DFT results

r2SCAN+rVV10 and r2SCAN gives Sn₂SeS₃ (P1̄, no. 2) a hole Frohlich coupling of 1.78, a hole polaron binding of 61 meV, a hole polaron mass of 2.4 m_e and a mean longitudinal polar phonon of 34 meV.
r2SCAN+rVV10 predicts that La₄Pd₂I₃ (P3̄m1, no. 164) has a net magnetic moment of 0.00 μB per atom.
r2SCAN predicts that Ca3Cu6Ga2 (Im-3m) has a unscreened plasma energy of free electrons of 3.90 eV, a lowest plasmon of 12.54 eV, a plasmonic quality −ε1/ε2 at 633 nm of 0.56, a sunlight absorbed by an opaque piece of 36 %, a daylight through a 10 nm film of 36 % and a mean interband ε2 from 800 to 2500 nm of 30.
PBEsol predicts that Pt₂Ag₅ (C2/m, no. 12) has a volume of 16.1 Å³ per atom.
r2SCAN+rVV10 gives C₁₀H₉NO₆Zn (P1̄, no. 2) an elastic constant (C44) of 20.2 GPa, an elastic constant (C55) of 14.0 GPa, an elastic constant (C66) of 10.3 GPa, an elastic constant (C14) of 4.9 GPa, an elastic constant (C15) of 0.0 GPa and an elastic constant (C16) of -13.8 GPa.
r2SCAN shifted to the HSE06 gap predicts that Sr₄GdBiO₈ (P2/m, no. 10) has a refractive index at long wavelengths of 2.12, an electronic permittivity of 4.48, a refractive index at 589 nm of 1.97, a birefringence at long wavelengths of 0.186, a birefringence at 589 nm of 0.350 and an onset of direct absorption at 1 per μm of 1.38 eV.
r2SCAN predicts that La2MgP2 (P4/mbm) has a field gradient Vzz (La) of -11.5 ×10²¹ V/m², a field gradient's asymmetry (La) of 0.19, a quadrupole coupling size (La) of 57.2 MHz, a highest NQR line (La) of 12.2 MHz, a field gradient Vzz (Mg) of -1.01 ×10²¹ V/m² and a field gradient's asymmetry (Mg) of 0.00.
r2SCAN predicts that Pd₃HfSe₅ (R3, no. 146) has a bulk modulus of 84 GPa.